r²SCAN+rVV10 run on Sc4Te5Se in C2/m, No. 12 finished: scandium phonon band centre = 178 cm⁻¹, tellurium phonon band centre = 101 cm⁻¹, selenium phonon band centre = 129 cm⁻¹
r²SCAN+rVV10 run on YNi4PSe4 in R3, No. 146 finished: mass density = 5.84 g/cc, formation energy ΔE_cp relative to the most competing phases = 75 meV atom⁻¹, cohesion energy = 4.63 eV per atom, total DOS at the Fermi energy = 0.40 per eV per atom
dielectric-dependent PBE0 run on silicon/amorphous Ga0.7Nb0.3O1.8 interface (remark: a learned potential made the glass; this method failed its lab check) finished: theoretical E_g of the dielectric = 5.902 eV
r²SCAN+U run on Sr6InCr(BO3)6 in R-3, No. 148 finished: effective density of states at the valence band edge at room temperature = 1.1e+21 cm^-3, energy offset ΔE to the next same-spin valence band = 0.00 eV, E_VBM − E_VBM(opposite spin) = 0.51 eV
rev-vdW-DF2 run on CsKHfF6 in P312 finished: formation energy = -3.6 eV per atom
HSE06 run on Be4Te3Se in P-4m2, (001) surface, ending in half a plane of Be over Te, Be and Se, from the bulk band edges finished: surface IP = 5.4 eV
r²SCAN+rVV10 run on C10H18O4 in P21/c, No. 14 finished: density of states effective mass for electrons = 8.4 mₑ, N_c at room temperature = 6.1e+20 cm^-3, E_CB2 − E_CB1 = 0.00 eV, m_h* = 3.6 mₑ, DOS effective mass m*_DOS (holes) = 12 mₑ, effective density of states at the valence band edge at room temperature = 1.1e+21 cm^-3
HSE06 run on Cs3NaU3S8 in R-3m finished: theoretical bandgap energy = 2.4 eV